Computed values

CoNi in C2/m by r2SCAN → absorption cross section per unit volume of a small sphere in water from 400 to 700 nm 11 μm²/μm³, absorption cross section per unit volume of a small sphere in water from 700 to 1350 nm 3.6 μm²/μm³
Pd3Au2Al2 in C2/m by r2SCAN → absorption cross section per unit volume of a small sphere in water from 400 to 700 nm 23 μm²/μm³, absorption cross section per unit volume of a small sphere in water from 700 to 1350 nm 4.9 μm²/μm³
Pt8As in I4/mmm by r2SCAN → absorption cross section per unit volume of a small sphere in water from 400 to 700 nm 9.7 μm²/μm³, absorption cross section per unit volume of a small sphere in water from 700 to 1350 nm 2.5 μm²/μm³
La2ScAg2 in P4/mbm by r2SCAN → absorption cross section per unit volume of a small sphere in water from 400 to 700 nm 26 μm²/μm³, absorption cross section per unit volume of a small sphere in water from 700 to 1350 nm 5.7 μm²/μm³
Sc2CuAg in Fm-3m by r2SCAN → absorption cross section per unit volume of a small sphere in water from 400 to 700 nm 26 μm²/μm³, absorption cross section per unit volume of a small sphere in water from 700 to 1350 nm 9.9 μm²/μm³
LaCeSi in I4/mmm by r2SCAN → absorption cross section per unit volume of a small sphere in water from 400 to 700 nm 17 μm²/μm³, absorption cross section per unit volume of a small sphere in water from 700 to 1350 nm 5.2 μm²/μm³
PrCuSb2 in P4/nmm by r2SCAN → absorption cross section per unit volume of a small sphere in water from 400 to 700 nm 13 μm²/μm³, absorption cross section per unit volume of a small sphere in water from 700 to 1350 nm 6.3 μm²/μm³
Ta3Mn4Al in P4/mmm by r2SCAN → absorption cross section per unit volume of a small sphere in water from 400 to 700 nm 10 μm²/μm³, absorption cross section per unit volume of a small sphere in water from 700 to 1350 nm 3.7 μm²/μm³
Sc2PdAu in Fm-3m by r2SCAN → absorption cross section per unit volume of a small sphere in water from 400 to 700 nm 29 μm²/μm³, absorption cross section per unit volume of a small sphere in water from 700 to 1350 nm 7.9 μm²/μm³
Cu3Zn2 in C2/m by r2SCAN → absorption cross section per unit volume of a small sphere in water from 400 to 700 nm 25 μm²/μm³, absorption cross section per unit volume of a small sphere in water from 700 to 1350 nm 0.59 μm²/μm³
Sc2HfNi3 in Cmmm by r2SCAN → absorption cross section per unit volume of a small sphere in water from 400 to 700 nm 18 μm²/μm³, absorption cross section per unit volume of a small sphere in water from 700 to 1350 nm 9.4 μm²/μm³
Cu5Si2S7 in Cc by r2SCAN → absorption cross section per unit volume of a small sphere in water from 400 to 700 nm 1.7 μm²/μm³, absorption cross section per unit volume of a small sphere in water from 700 to 1350 nm 3.6 μm²/μm³
Pd3GeAs in Pmc21 by r2SCAN → absorption cross section per unit volume of a small sphere in water from 400 to 700 nm 17 μm²/μm³, absorption cross section per unit volume of a small sphere in water from 700 to 1350 nm 5.0 μm²/μm³
La2Pd2In in Immm by r2SCAN → absorption cross section per unit volume of a small sphere in water from 400 to 700 nm 21 μm²/μm³, absorption cross section per unit volume of a small sphere in water from 700 to 1350 nm 5.6 μm²/μm³
Sr2Pt4GaSb3 in P-4m2 by r2SCAN → absorption cross section per unit volume of a small sphere in water from 400 to 700 nm 26 μm²/μm³, absorption cross section per unit volume of a small sphere in water from 700 to 1350 nm 7.4 μm²/μm³
YMgPdIn in F-43m by r2SCAN → absorption cross section per unit volume of a small sphere in water from 400 to 700 nm 22 μm²/μm³, absorption cross section per unit volume of a small sphere in water from 700 to 1350 nm 6.2 μm²/μm³
Mg3Pd3Al in R-3m by r2SCAN → absorption cross section per unit volume of a small sphere in water from 400 to 700 nm 34 μm²/μm³, absorption cross section per unit volume of a small sphere in water from 700 to 1350 nm 2.7 μm²/μm³
YScSb2 in P4/mmm by r²SCAN+rVV10 → absorption cross section per unit volume of a small sphere in water from 400 to 700 nm 13 μm²/μm³, absorption cross section per unit volume of a small sphere in water from 700 to 1350 nm 4.5 μm²/μm³
Ta3Au in P4/mmm by r2SCAN → absorption cross section per unit volume of a small sphere in water from 400 to 700 nm 15 μm²/μm³, absorption cross section per unit volume of a small sphere in water from 700 to 1350 nm 4.2 μm²/μm³
BaIrIn5 in P4/mmm by r2SCAN → absorption cross section per unit volume of a small sphere in water from 400 to 700 nm 19 μm²/μm³, absorption cross section per unit volume of a small sphere in water from 700 to 1350 nm 4.3 μm²/μm³
Sr4Mg3Al in P4/mmm by r2SCAN → absorption cross section per unit volume of a small sphere in water from 400 to 700 nm 34 μm²/μm³, absorption cross section per unit volume of a small sphere in water from 700 to 1350 nm 8.8 μm²/μm³
CaPtZn2 in Pnma by r2SCAN → absorption cross section per unit volume of a small sphere in water from 400 to 700 nm 22 μm²/μm³, absorption cross section per unit volume of a small sphere in water from 700 to 1350 nm 5.6 μm²/μm³
La3AuAl3Ge2 in P-62m by r2SCAN → absorption cross section per unit volume of a small sphere in water from 400 to 700 nm 12 μm²/μm³, absorption cross section per unit volume of a small sphere in water from 700 to 1350 nm 3.8 μm²/μm³
Cu3HfSe4 in P-43m by r2SCAN → absorption cross section per unit volume of a small sphere in water from 400 to 700 nm 1.5 μm²/μm³, absorption cross section per unit volume of a small sphere in water from 700 to 1350 nm 9.2 μm²/μm³
Hf2Al3Ge2 in C2/m by r2SCAN → absorption cross section per unit volume of a small sphere in water from 400 to 700 nm 8.7 μm²/μm³, absorption cross section per unit volume of a small sphere in water from 700 to 1350 nm 3.6 μm²/μm³
K3Tl2O4 in C2/c by r2SCAN → absorption cross section per unit volume of a small sphere in water from 400 to 700 nm 6.0 μm²/μm³, absorption cross section per unit volume of a small sphere in water from 700 to 1350 nm 7.2 μm²/μm³
anti-Th3P4-type La4Sb3 by r²SCAN+rVV10 → absorption cross section per unit volume of a small sphere in water from 400 to 700 nm 13 μm²/μm³, absorption cross section per unit volume of a small sphere in water from 700 to 1350 nm 10 μm²/μm³
Sc3IrGaAl2Ge2 in Amm2 by r2SCAN → absorption cross section per unit volume of a small sphere in water from 400 to 700 nm 9.3 μm²/μm³, absorption cross section per unit volume of a small sphere in water from 700 to 1350 nm 3.5 μm²/μm³
C26H22N6S8 in P-1 by r²SCAN+rVV10 → absorption cross section per unit volume of a small sphere in water from 400 to 700 nm 5.8 μm²/μm³, absorption cross section per unit volume of a small sphere in water from 700 to 1350 nm 2.8 μm²/μm³
CuMn3O8 in R-3m by r²SCAN+U+rVV10 → absorption cross section per unit volume of a small sphere in water from 400 to 700 nm 7.9 μm²/μm³, absorption cross section per unit volume of a small sphere in water from 700 to 1350 nm 4.4 μm²/μm³
ScCoBi in F-43m by r2SCAN → absorption cross section per unit volume of a small sphere in water from 400 to 700 nm 11 μm²/μm³, absorption cross section per unit volume of a small sphere in water from 700 to 1350 nm 6.2 μm²/μm³
SrYRh2 in P4/mmm by r2SCAN → absorption cross section per unit volume of a small sphere in water from 400 to 700 nm 25 μm²/μm³, absorption cross section per unit volume of a small sphere in water from 700 to 1350 nm 7.4 μm²/μm³